Simulation summary

[PBE0] Ca2MoO8Se (space group I-4, no. 82): calculated energy gap = 6.1 eV
[r2SCAN meta-GGA] Cr2Si2Tm (space group I4/mmm, no. 139): absorption cross section per unit volume of a small sphere in water from 400 to 700 nm = 12 μm²/μm³, absorption cross section per unit volume of a small sphere in water from 700 to 1350 nm = 4.9 μm²/μm³
[DFT-LDA] L12 NiAu3 (space group Pm-3m) (remark: doubtful): mean density of states in a window of roughly ±0.2 eV centred on E_F = 0.559 states/eV per atom, ⟨v_F⟩ = 5.165 10⁵ m/s
[r²SCAN + SOC] CuNiMn4Se8 (space group F-43m): m_L(Cu) with spins along the a direction = 0.010 μ_B, m_L(Ni) with spins along the a direction = 0.087 μ_B, m_L(Mn) with spins along the a direction = 0.017 μ_B
[HSE06 + SOC] Zn2In2S5 (space group R3m): intrinsic electron or hole concentration at 600 K = 7.9e+15 cm^-3, intrinsic electron or hole concentration at 900 K = 2.3e+17 cm^-3
[HSE06 hybrid DFT] Cu2SSe3SiZn(110) slab (space group Cm, no. 8), terminated by half a layer of Zn over Se, from the bulk band edges: surface IP = 5.5 eV
[HSE06 hybrid DFT] 2H-MoS2 (space group P63/mmc), Cl on S's site next to a vacancy of Mo: total magnetic moment in charge state 0 = 1 μ_B, total magnetic moment in charge state -2 = 1 μ_B
[r²SCAN+rVV10] cubic BaS (100)/cubic InP (110): W_sep = 0.42 J/m2, smallest cross-interface atomic separation = 2.59 Å, interface dipole potential = -1.54 eV
[r2SCAN meta-GGA] RuTa3Ti2 (space group P6_3/mmc, no. 194): wavelength of the dip in R(λ) = 400 nm, reflectivity at the dip = 48 %
[r2SCAN meta-GGA] CoCr2SSe3 (space group Cm, no. 8): average vibrational frequency of the cobalt atoms = 132 cm-1, average vibrational frequency of the chromium atoms = 218 cm-1, average vibrational frequency of the selenium atoms = 161 cm-1, average vibrational frequency of the sulfur atoms = 271 cm-1
[r2SCAN meta-GGA] AcPdSi3 (space group I4mm, no. 107): ρλ product along the least favorable axis = 50.2 ×10⁻¹⁶ Ω m²
[r²SCAN with HSE06 band edges] FPSrZn (space group P4/nmm, no. 129), point defect Sr_Zn, in the growth that favours it most: defect formation energy of the 0 charge state for E_F at the valence band edge = 2.46 eV
[r2SCAN meta-GGA] Ca3Co3N5 (space group P-1, no. 2): C24 = -6.0 GPa, C25 = -5.2 GPa, C26 = 7.5 GPa, C34 = 8.6 GPa, C35 = -25.4 GPa, C36 = 5.2 GPa
[DFT-LDA] Cl4FTiTl2 (space group P4/mmm, no. 123): mean density of states in a window of roughly ±0.2 eV centred on E_F = 0.595 states/eV per atom, electron spin polarization in an energy window around E_F = 99.99 %, largest single-site spin moment (m_max) = 0.903 μ_B
[r²SCAN with HSE06 band edges] NbC on Ga2AsSb(110) (remark: this method failed a lab check: a barrier's change between two contacts on one III–V crystal; this method failed a lab check: a barrier's change between two nitrides or other such compounds on Si or Ge): electron barrier height = 0.07 eV, hole barrier height = 0.34 eV
[r2SCAN meta-GGA] Ni7Zn6Ge2 (space group Fd-3m): occupation n_3d per Ni atom = 9.0, mean energy of the filled nickel 3d states measured from the Fermi level = -2.00 eV, occupation n_3d per Zn atom = 10, mean energy of the filled zinc 3d states measured from the Fermi level = -7.57 eV, occupation n_4s per Ge atom = 1.6, mean energy of the filled germanium 4s states measured from the Fermi level = -9.51 eV
[r2SCAN meta-GGA] Si4Sn (space group Cm, no. 8), point defect Si_Sn⁰, 30-atom cell, Sn-rich: E_form = -0.4 eV
[r²SCAN+rVV10 with HSE06 band edges] As3GeSi2 (space group C2/m, no. 12), point defect V_Ge (remark: further charges may be stable): acceptor ionization energy (1-/0) = 0.81 eV, (1-/0) CTL below the CBM = 0.44 eV, (2-/1-) CTL above the VBM = 1.12 eV, (2-/1-) CTL below the CBM = 0.14 eV
[r²SCAN+U] B2CaFe2O7 (space group R32, no. 155): energy above the convex hull = 73 meV atom⁻¹, theoretical density = 2.78 g/cc
[r²SCAN+U shifted to the HSE06 gap] Ba2Nb3O12W (space group R-3m, no. 166): ordinary refractive index at 589 nm = 2.37, index of refraction along c at a wavelength of 589 nm = 2.45
[DFT (PBEsol)] Ce2Ru2Zn (space group Immm, no. 71): lowest zone-center optical phonon frequency (negative if imaginary) = 60.21 cm-1
[r²SCAN+U] CuFe8Mn3O16 (space group R3m, no. 160): E_f = -1.7 eV/atom
[r²SCAN+rVV10] Br6CsNaPa (space group P-31c, no. 163): energy above the convex hull = 48 meV atom⁻¹, cohesion energy = 3.77 eV/atom, theoretical density = 3.85 g/cc, formation enthalpy with spin-orbit coupling = -1.804 eV/atom
[HSE06 hybrid DFT] Hf2N2O (space group P1, no. 1), point defect H_i: (1-/1+) CTL above the VBM = 2.22 eV, (1-/1+) CTL below the CBM = 0.94 eV